Pt9ZnAl2 (P4/mmm) by r2SCAN -> energy above the convex hull 11 meV atom⁻¹, crystal binding energy relative to isolated atoms 5.58 eV/atom, electronic density of states at the Fermi level N(EF) 0.75 per eV per atom, unrenormalised electronic heat capacity coefficient 21.1 mJ/(mol K²), calculated density 17.61 g cm⁻³, SOC-corrected formation energy -0.571 eV/atom
MgNi₃C (Pm3̄m, No. 221) by r2SCAN -> isochoric heat capacity CV at T = 50 K 29.0 J/(mol K), isochoric heat capacity CV at T = 100 K 61.5 J/(mol K), isochoric heat capacity CV at T = 200 K 92.0 J/(mol K), isochoric heat capacity CV at T = 298 K 105.5 J/(mol K), isochoric heat capacity CV at T = 600 K 119.0 J/(mol K), isochoric heat capacity CV at T = 1000 K 122.5 J/(mol K)
manganese aluminium boride MAB phase (Mn2AlB2) by PBEsol+DMFT -> γel 20.500 mJ/(mol K²)
Y2Ni2O5 (P21/m) by PET-OMat, harmonic, at constant volume, on a structure that the potential relaxed and DFT didn't -> harmonic phonon heat capacity at 298 K calculated with a machine-learned potential 183.6 J/(mol K)
Ni2HfO5 (Pbam) by PET-OMat, harmonic, on a structure that the potential relaxed and DFT didn't -> first phononic band gap edge ratio from a machine-learned interatomic potential (upper/lower, 1 when there is no gap) 1.02, zero-point energy from a machine-learned potential 70.6 meV atom⁻¹, vibrational entropy at 298 K from a machine-learning potential 139.2 J/(mol K)
Y₆BiAs₂P₃ (C2/m, No. 12) by r2SCAN -> energy above the convex hull 39 meV atom⁻¹, crystal binding energy relative to isolated atoms 5.27 eV/atom, electronic density of states at the Fermi level N(EF) 0.10 per eV per atom, unrenormalised electronic heat capacity coefficient 3.0 mJ/(mol K²), calculated density 5.49 g cm⁻³, SOC-corrected formation energy -1.691 eV/atom
Ti₆C₂N (P4₂/mnm, No. 136) by r2SCAN -> isochoric heat capacity CV at T = 50 K 13.5 J/(mol K), isochoric heat capacity CV at T = 100 K 63.9 J/(mol K), isochoric heat capacity CV at T = 200 K 135.9 J/(mol K), isochoric heat capacity CV at T = 298 K 171.9 J/(mol K), isochoric heat capacity CV at T = 600 K 208.8 J/(mol K), isochoric heat capacity CV at T = 1000 K 218.7 J/(mol K)
glassy W₇₄N₂₁Al₅ by r2SCAN (remark: a learned potential made the glass) -> density of states N(EF) 0.50 per eV per atom, bare electronic specific heat coefficient 1.4 ×10⁻⁴ k_B/K per atom
Gd₄Ni₁₁In₂₀ (C2/m, No. 12) by r2SCAN -> energy above the convex hull 9 meV atom⁻¹, crystal binding energy relative to isolated atoms 3.64 eV/atom, electronic density of states at the Fermi level N(EF) 0.38 per eV per atom, unrenormalised electronic heat capacity coefficient 31.5 mJ/(mol K²), calculated density 8.94 g cm⁻³
Mo2Rh3Ir3 (Pm) by r2SCAN -> energy above the convex hull 1 meV atom⁻¹, crystal binding energy relative to isolated atoms 6.44 eV/atom, electronic density of states at the Fermi level N(EF) 0.68 per eV per atom, unrenormalised electronic heat capacity coefficient 12.80 mJ/(mol K²), calculated density 15.76 g cm⁻³, SOC-corrected formation energy -0.320 eV/atom
AgAu₅Ga₂ (Immm, No. 71) by r2SCAN -> energy above the convex hull 68 meV atom⁻¹, crystal binding energy relative to isolated atoms 3.28 eV/atom, electronic density of states at the Fermi level N(EF) 0.31 per eV per atom, unrenormalised electronic heat capacity coefficient 5.76 mJ/(mol K²), calculated density 14.67 g cm⁻³, SOC-corrected formation energy -0.077 eV/atom
NiNSe (P21/c) by r2SCAN+rVV10 -> energy above the convex hull 130 meV atom⁻¹, crystal binding energy relative to isolated atoms 4.26 eV/atom, electronic density of states at the Fermi level N(EF) 0.41 per eV per atom, unrenormalised electronic heat capacity coefficient 2.91 mJ/(mol K²), calculated density 4.85 g cm⁻³
Ba₂Au₄Zn₃Al (P4̄m2, No. 115) by r2SCAN -> energy above the convex hull 28 meV atom⁻¹, crystal binding energy relative to isolated atoms 3.14 eV/atom, electronic density of states at the Fermi level N(EF) 0.44 per eV per atom, unrenormalised electronic heat capacity coefficient 10.5 mJ/(mol K²), calculated density 9.41 g cm⁻³, SOC-corrected formation energy -0.575 eV/atom
CuCo₅ (P6̄2m, No. 189) by PBEsol+DMFT -> γel 105.78 mJ/(mol K²)
CoPt₃ (Pmmn, No. 59) by PBEsol+DMFT -> γel 62.28 mJ/(mol K²)
TlGdSe₂ (R3̄m, No. 166) by r2SCAN+rVV10 -> phonon entropy Sph(50 K) 38.8 J/(mol K), phonon entropy Sph(100 K) 87.2 J/(mol K), phonon entropy Sph(200 K) 149.2 J/(mol K), phonon entropy Sph(298 K) 187.6 J/(mol K), phonon entropy Sph(600 K) 256.4 J/(mol K), phonon entropy Sph(1000 K) 307.2 J/(mol K)